{"formula": "MgAl₂Te₄", "sg": "I4̄", "xc": "PBEsol, with HSE06's band energies", "acoustic-phonon contribution to the hole resistivity, to the nearest 5% [%]": 10, "hole momentum relaxation time [fs]": 23, "hole mobility parallel to the c axis of a uniaxial crystal [cm2/V·s]": 49, "mobility of holes along the most favourable axis, computed using full matrix elements [cm2/V·s]": 50, "p-type Seebeck coefficient magnitude predicted by that model for 10¹⁸ carriers/cm³ [μV/K]": 480, "hole DOS effective mass from the HSE06 band structure [m0]": 1.46}